potassium iodate (space group R3, No. 146) | DFT (r2SCAN) (remark: signs depend on the cell's orientation) | second-order non-linear optical coefficient d33: -7.36 pm/V | second-order non-linear optical coefficient d31: -6.94 pm/V | second-order non-linear optical coefficient d22: -4.14 pm/V | second-order non-linear optical coefficient d11: 0.04 pm/V
Ti2IrAl (space group F-43m) | r2SCAN+SOC | iridium orbital moment m_orb for S ∥ a: 0.040 μ_B
V2AuCu (space group P4mm, No. 99) | DFT (r2SCAN) | ρ_0λ within the basal plane: 7.063 10⁻¹⁶ Ω m² | out-of-plane (c-axis) ρλ product: 12.30 10⁻¹⁶ Ω m²
Ibam Ba2ZnAs2(010) on F-43m HoAuSn(100) | r2SCAN+rVV10 | ideal work of separation: 1.25 J/m2 | d_min (film–substrate): 2.86 Å | interfacial dipole: -1.92 eV
(100)-oriented V-phase Sc2AlSi2 surface, film thickness 13.1 Å | r2SCAN+rVV10 (remark: doubtful: it includes the strain energy of another functional's geometry) | surface formation energy: 1.71 J/m2
C8H18N2NiO6 (space group P21, No. 4) | r2SCAN+rVV10 | energy above the convex hull: 86 meV per atom | energy of cohesion: 4.42 eV per atom | volumetric mass density: 1.82 g cm⁻³
pyrochlore Y2Pt2O7 | DFT (r2SCAN) | formation energy per atom: -2.25 eV per atom
ErYO2(CN2) (space group P3m1, No. 156) | DFT (r2SCAN) | electron DOS effective mass: 0.78 m₀ | effective density of states in the conduction band at room temperature: 1.7e+19 cm⁻³ | spacing of the two lowest CBs: 1.20 eV | effective mass of holes: 3.0 m₀ | hole DOS effective mass: 8.3 m₀ | hole effective density of states (Nv) at room temperature: 6e+20 cm⁻³
Ba3Lu2MoO9 (space group P-3m1, No. 164) | r2SCAN shifted to the HSE06 gap | refractive index n (λ → ∞): 2.13 | optical permittivity ε_opt: 4.55 | 589 nm refractive index: 2.21 | birefringence in the long-wavelength limit: 0.006 | birefringence at 589 nm: 0.012 | Abbe number V_d: 17
Ca4N2ClF (space group R-3m, No. 166) | DFT (r2SCAN) | energy above the convex hull: 6 meV per atom | energy of cohesion: 4.55 eV per atom | volumetric mass density: 2.95 g cm⁻³
MgCoAs (space group Pnma, No. 62) | PET-OMat-S (machine-learned potential) | VRH shear modulus G: 41.85 GPa | aggregate Young's modulus Y (VRH): 111.2 GPa | Poisson's ratio (Hill): 0.328 | longitudinal wave velocity of the polycrystalline aggregate: 5.268 km s⁻¹ | transverse elastic wave velocity in the polycrystal: 2.664 km s⁻¹ | Debye temperature derived from elastic moduli: 361.8 K
Hf2SnN (space group P63/mmc, No. 194), lattice parameters set to Hf2GeN values | hybrid DFT (HSE06) (remark: without LO-TO splitting) | ω_max(Γ): 592 cm^-1
Sc5SiTe4 (space group R-3m) | DFT (PBEsol) | magnetization M: 0.00 Bohr magnetons per atom
In in place of Si at the interface of ScSi(010) on Si(001), 1.69×10¹⁴ per cm² | DFT (r2SCAN) (remark: a nearly equal site gives another shift; a lone dopant may differ; an idealized interface; this method failed its lab check) | substitutional impurity energy in the bulk of the silicon, referenced to the principal interfacial site: 0.95 eV | energy change on moving the dopant from the main interface site to the Si lattice site in the seventh atomic layer on the Si side: 0.77 eV | dopant energy on the Si lattice site in the third Si atomic layer from the interface, relative to the primary interface site: 0.08 eV | substitutional impurity energy in the second atomic plane of silicon, referenced to the principal interface site: 0.00 eV | ΔE vs. main interface site (Si site, atomic layer 1 of Si): 0.46 eV | energy of the impurity replacing Si in the third atomic layer of ScSi with respect to the main interface site: 0.76 eV
(001)-oriented W(PO4)F surface (space group C2/c, No. 15), top layer O, then O and W and, on the other side, top layer PF, then O | r2SCAN+U | average surface formation energy: 1.18 J/m2 | occupied surface-state level above the bulk VBM: 0.27 eV | unoccupied surface-state depth (E_c − E_ss): 0.11 eV | isotropic part of the mean tensile surface stress: 0.0 N/m
thiospinel magnesium thiochromite | hybrid DFT (HSE06) | optical permittivity ε_opt: 6.59 | RI: 2.57 | birefringence δ: 0.000 | reflectance R (hν < E_g): 0.193 | electronic contribution to the polarizability: 20.5 Å³ per formula unit
LaTixGa1−xO3 (x = 0.5) (space group Pnma, No. 62), substitutionally disordered alloy | r2SCAN+U | volume per atom: 12.3 A^3/atom
C13H13N3O2S (space group P-1, No. 2) | hybrid DFT (HSE06) | calculated smallest valence-to-conduction band separation at the same k-point: 3.62 eV | calculated band gap in the presence of spin-orbit coupling: 3.59 eV
trinickel disulfide (space group R32, No. 155) | PET-OMATPES (a learned potential that was trained on r2SCAN), at its own relaxed structure and not DFT's | formation energy per atom: -0.42 eV per atom [observed: formation enthalpy -216.3 kJ/mol (heazlewoodite, 298.15 K)]
Hf4CoSi (space group I422, No. 97) | DFT (r2SCAN) | maximum local spin magnetic moment μ_spin within a sphere: 1.19 μ_B
EuBi2 (space group I41/amd, No. 141) | r2SCAN+rVV10 | formation energy per atom: -0.75 eV per atom
CsBaPS4 (space group Pnma, No. 62) | r2SCAN+rVV10 and r2SCAN | Frohlich constant for electrons: 2.99 | electron polaron binding energy: 61 meV | electron polaron effective mass: 1.2 m₀ | Fröhlich electron-phonon coupling parameter for holes: 4.53 | E_bind of the hole polaron: 97 meV | mean longitudinal optical phonon energy: 20 meV
RhIr2Al4 (space group R-3m, No. 166) | DFT (r2SCAN) | N(E_F) with SOC: 0.42 per eV per atom | binding energy per atom relative to free atoms (SOC included): 5.59 eV per atom
ScCo3Si7 (space group R-3c, No. 167) | DFT (r2SCAN) | wavelength at the reflectance minimum: 450 nm | dip reflectance: 48 %